We ran r2SCAN on B14CrMg (Imma) and found that its bulk resistivity times mean free path along the axis where the product is largest is 51.1 ×10⁻¹⁶ Ω m².
When La3Co4 (Immm) is calculated with r2SCAN, the bulk modulus K is 59 GPa.
When C16H10AgClN4O6 (P-1) is calculated with r2SCAN+rVV10, the bandgap pressure coefficient αP is -109 meV/GPa, the calculated band-gap deformation potential dE_g/d ln V is 1.79 eV, the calculated direct band gap deformation potential ∂Eg,dir/∂ln V is 1.78 eV and the bulk modulus (K) is 16.3 GPa.
When a F-on-O antisite (F_{O}) in BaCF2O3Zn (P6_3/m) (in the growth that favours it most) is calculated with r2SCAN with HSE06 band edges (remark: further charges may be stable), the E_f(q = +1, EF = E_VBM) is -1.57 eV, the E_f(q = 0, EF = E_VBM) is 2.97 eV and the E_f(q = -1, EF = E_VBM) is 6.65 eV.
When a vacant P site (Va_{P}) in AlP3Sr3 (Cmce) (site 16g at 0.16 0.2 0.62) is calculated with r2SCAN+rVV10 with HSE06 band edges (remark: further charges may be stable), the (+2/+3) triple donor level above the valence band is 0.17 eV, the (+2/+3) triple donor level below the conduction band is 1.63 eV, the (+1/+2) double donor level above the valence band is 0.73 eV and the (+1/+2) double donor level below the conduction band is 1.07 eV.
When SeTe2Zn3 (Cc) is calculated with r2SCAN+rVV10, the bulk modulus divided by modulus of rigidity is 2.13, the longitudinal wave speed cL is 4.05 km/s, the shear sound velocity is 2.18 km/s, the mean sound velocity vm is 2.43 km/s, the TD is 244 K and the minimum phonon thermal conductivity is 0.53 W/mK.
We ran r2SCAN on the ScSi–AlN(000-1) interface and found that its specific interface energy γi is 1.92 J m-2.
When AlP (P4_2/mnm) is calculated with r2SCAN, the rms vibrational amplitude of aluminum along a single axis at T = 298 K is 0.090 Å and the rms vibrational amplitude of phosphorus along a single axis at T = 298 K is 0.086 Å.
We ran r2SCAN with spin–orbit coupling on electrons in Ga2O8SbTa (Cmmm) and found that its maximum S²σ/τ at 300 K for abs(S) ≥ 100 μV/K is 7.6 ×10¹⁰ W/(m K² s).
We ran r2SCAN on AlCuNbZn (Pmmm) and found that its elastic stiffness C44 is 88.0 GPa, its elastic stiffness C55 is 107 GPa and its elastic stiffness C66 is 111 GPa.
When B12C2Zn(101) surface (Imma) is calculated with r2SCAN, the surface ionization potential (IP) is 4.86 eV.
When BaMo3O10 (P21/c) is calculated with r2SCAN, the electron effective mass along b is 0.72 m_0, the electron effective mass at 26° from c* is 4.8 m_0 and the electron m* at 26° relative to the a axis is 19 m_0.
We ran r2SCAN on Ga4La2PdZn3 (P-4m2) and found that its mean Bader basin volume V_Bader of La is 22.7 Å^3, its mean Bader basin volume V_Bader of Pd is 21.7 Å^3, its mean Bader basin volume V_Bader of Zn is 17.3 Å^3 and its mean Bader basin volume V_Bader of Ga is 19.0 Å^3.
When AlCo4S8 (F-43m) is calculated with r2SCAN, the interband ε2 at 0.5 eV is 11, the interband ε2 at 0.75 eV is 4.0, the interband ε2 at 1 eV is 2.8, the interband ε2 at 1.25 eV is 3.1, the interband ε2 at 1.5 eV is 9.1 and the interband ε2 at 2 eV is 15.
We ran r2SCAN on the (100) surface of half-Heusler MnIrSb (F-43m) (ending in half a plane of Ir over MnSb) and found that its workfunction is 4.45 eV.
We ran r2SCAN on Gd2O9W2 (Cmcm) and found that its ΔE_hull is 58 meV/atom, its cohesive energy per atom is 6.73 eV/atom, its density ρ is 8.40 g cm⁻³ and its ΔEf with SOC is -2.912 eV/atom. Measurements on Gd2O9W2 (P21/c) find a formation enthalpy of -3795 kJ/mol (298 K).
We ran DD-r2SCANH on BaBr4Cs2I2Mg (I4/mmm) and found that its calculated direct gap Eg,dir is 6.487 eV.
We ran G₀W₀@r2SCAN (with r2SCAN's spin-orbit coupling added) on LuO6SbSn (P312) and found that its calculated energy of the minimum direct gap above Eg in G₀W₀ with SO coupling is 0.12 eV.
We ran r2SCAN+rVV10 on Bi3Sb (R3m) and found that its Sb 5p PDOS per atom integrated over occupied states is 3.3 and its centroid of the occupied Sb 5p PDOS (EF = 0) is -2.78 eV.
When AgRb2Se4Ta (Fddd) is calculated with r2SCAN+rVV10, the ΔE_hull is 0.0 meV/atom, the cohesive energy per atom is 4.08 eV/atom, the density ρ is 5.08 g cm⁻³ and the ΔEf with SOC is -1.080 eV/atom.
When Al7Pt (C2/m) is calculated with r2SCAN, the density ρ is 5.190 g cm⁻³, the average nearest-neighbor distance is 2.741 Å, the unit-cell edge length a is 9.753 Å, the unit cell dimension b is 5.589 Å, the unit-cell parameter c is 4.780 Å and the angle β between the conventional lattice vectors a and c is 109.5 deg.
We ran r2SCAN on CsO9S2V (P2_1/c) and found that its Vzz(Cs) is -4.92 ×10²¹ V/m², its Cs quadrupolar asymmetry parameter ηQ is 0.90, its magnitude of CQ(Cs) is 0.408 MHz, its highest-frequency Cs NQR line is 0.080 MHz, its Vzz(V) is -3.48 ×10²¹ V/m² and its V quadrupolar asymmetry parameter ηQ is 0.77.
When Ce3Te4 (I-43d) is calculated with LDA, the average volume per atom is 28.5 Å³/atom.
We ran r2SCAN on Ca2Ni3 (Cmce) and found that its shear modulus of elasticity is 34 GPa and its Young's modulus is 88 GPa.